With DFT-r2SCAN, we obtain for NiHf2As (space group P21/m) a volume of 17.0 Å³/atom.
Calculations on CuGd2CsTeS3 (space group Cmcm) with r2SCAN+rVV10 yield a field gradient Vzz (Te) of -7.39 ×10²¹ V/m² and a field gradient's asymmetry (Te) of 0.15.
Calculations on CoCdTb11Ge8Si3O40F2 (space group P-3m1) with DFT-r2SCAN yield a density of 7.50 g/cm³ and an energy above competing phases of 92 meV/atom.
With HSE06+SOC, we obtain for holes in HfInAgS4 (space group Imma) a Seebeck coefficient at 300 K (doping 1e+18 per cm³) of 536 μV/K, a Seebeck coefficient at 300 K (doping 1e+19 per cm³) of 347 μV/K, a Seebeck coefficient at 300 K (doping 1e+20 per cm³) of 206 μV/K and a Seebeck coefficient at 300 K (doping 1e+21 per cm³) of 97 μV/K.
With r2SCAN+rVV10 with HSE06 band edges, we obtain for La2Si2O7(001) (P21/c) on BeO(10-10) (P63mc) a valence offset (film less substrate) of -0.07 eV and a conduction offset (film less substrate) of -2.71 eV.
With r2SCAN+rVV10, we obtain for R-3m LiCoO2(10-14) on Fm-3m LiF(100) a work of separation of 1.57 J/m², a shortest distance across of 1.96 Å and an interface dipole of 0.901 eV.
With DFT-r2SCAN, we obtain for ordered PdNiGe0.5Si0.5 (space group P4mm) a calculated band gap of 0.00 eV.
With DFT-PBEsol, we obtain for Li3POSe3 (space group Cm) a static dielectric constant of 9.2.
With DFT-r2SCAN, we obtain for NbCeRbO5 (space group C2/c) a nearest neighbours (Nb–O) of 1.85 Å, a nearest neighbours (Ce–O) of 2.11 Å and a nearest neighbours (Rb–O) of 2.81 Å.
Calculations on YCrC2 (space group P63/mmc) with DFT-r2SCAN (remark: metallic, and in good metals electrons carry most of the heat) yield a bulk over shear modulus of 1.32, a longitudinal sound speed of 7.47 km/s, a transverse sound speed of 4.59 km/s, a mean sound speed of 5.06 km/s, a Debye temperature of 659 K and a minimum lattice thermal conductivity of 1.8 W/(m K).
Calculations on Ga2CuIr4Mn (space group P4/mmm) with r2SCAN+SOC yield an orbital moments (spins along c, Mn) of 0.068 μB.
Calculations on HgLu2SiO6 (space group P42/nnm) with r2SCAN+rVV10 yield a density of 9.14 g/cm³, an energy above competing phases of 297 meV/atom and a cohesive energy of 5.91 eV/atom.
With DFT-HSE06, we obtain for HfPtCuZn (space group F-43m) a bulk modulus of 158 GPa.
With vdW-DF3-opt1, we obtain for nevskite (bismuth monoselenide) (space group P-3m1) (uniaxial strain ∥ [1-100]: +1.5%, transverse dimensions constant) an energy relative to the unstrained cell of 1.201 meV/atom and a uniaxial stress, positive in tension of 1.161 GPa.
With r2SCAN+rVV10, we obtain for C16H12CdCl2N4O2 (space group C2/c) a nearest neighbours (Cd–Cl) of 2.59 Å.
Calculations on PbNa4Si2Te6 (space group C2) with r2SCAN+rVV10 yield an energy above hull of 0.0 meV/atom, a cohesive energy of 3.19 eV/atom, a density of 4.69 g/cm³ and a formation energy with spin-orbit coupling of -0.686 eV/atom.